MnPtO3 (R3c, no. 161) by WC → magnetic moment 0.00 μB per formula unit
zirconium sesquioxide (Zr2O3) (Pnma, no. 62) by r²SCAN → total spin moment per formula unit 0.00 μB